## K2Se2 (P-62m)
an independent-particle absorption spectrum (r2SCAN+rVV10, shifted to HSE06's gap) results
long-wavelength birefringence in the independent-particle approximation: 0.407
static refractive index in the independent-particle approximation: 1.91
independent-particle electronic dielectric constant: 3.65
photovoltaic efficiency limit for an absorber thickness of 100 nm: 1.1 %
calculated absorption onset relative to the band gap: 2.36 eV

## pyrochlore Y2Hf2O7, negative charge carriers (e⁻)
r2SCAN+SOC results
S (300 K, doping 1e+18 cm⁻³): -445 uV/K
S (300 K, doping 1e+19 cm⁻³): -252 uV/K
S (300 K, doping 1e+20 cm⁻³): -92 uV/K
S (300 K, doping 1e+21 cm⁻³): -23 uV/K

## 1T-HfSe2
r2SCAN+rVV10 results
distance to the convex hull: 0.0 meV/atom
cohesive energy per atom: 5.58 eV/atom
ρ_calc: 7.38 g cm⁻³
formation energy per atom including spin-orbit coupling: -1.544 eV/atom
lab value: density = 7.46 g/cm³

## TaO2 (I4_1/a)
r²SCAN results
average on-site force constant of Ta: 433 N/m
average on-site force constant of O: 217 N/m

## BaC2S2O6F6 (C2/c), negative charge carriers (e⁻)
HSE06+SOC results
S (600 K, doping 1e+18 cm⁻³): -726 uV/K
S (600 K, doping 1e+19 cm⁻³): -528 uV/K
S (600 K, doping 1e+20 cm⁻³): -330 uV/K
S (600 K, doping 1e+21 cm⁻³): -137 uV/K

## KLiTmF5 (P2_1/c), temp. 300 K
r²SCAN results
phonon frequency below which 50% of the heat is carried for a grain size of 100 nm: 54 cm^-1
phonon frequency below which 90% of the heat is carried for a grain size of 100 nm: 169 cm^-1

## GaSn5 (Cmmm)
r²SCAN results
zz component of the Ga electric-field-gradient tensor in its principal axis system: 5.36 ×10²¹ V/m²
asymmetry parameter of the electric field gradient at Ga: 0.06
magnitude of the Ga quadrupole coupling constant: 22.2 MHz
position of the highest-frequency peak in the gallium NQR spectrum: 11.1 MHz

## BaSrSe4Te2 (P-4), (1,1) superlattice
GGA-PBEsol results
remark: doubtful
electron band mass: 0.29 m_e

## NiNb4S8 (P6_3/mmc)
r²SCAN results
Ni 3d orbital occupancy per atom: 8.5
normalized first moment of the occupied Ni 3d projected density of states about E_F: -2.88 eV
Nb 4d orbital occupancy per atom: 4.1
S 3p orbital occupancy per atom: 4.4
normalized first moment of the occupied S 3p projected density of states about E_F: -3.66 eV

## CoRh2Pt (P4/mmm)
r2SCAN+SOC results
Co orbital magnetic moment (spin quantization axis along a): 0.074 μB

## NaInO2 (R-3m)
r2SCAN shifted to the HSE06 gap results
direct optical absorption onset E_onset at 1 μm⁻¹: 4.05 eV
calculated optical absorption onset relative to E_g: 0.45 eV
direct optical absorption onset E_onset at 10 μm⁻¹: 4.53 eV
α at 589 nm (direct transitions only): 0.00 per μm
maximum theoretical PV efficiency for a 0.5-micrometer-thick absorber (direct absorption only): 0.1 %

## Rb12PaO7 (R-3)
r2SCAN+rVV10 results
E_f: -1.55 eV/atom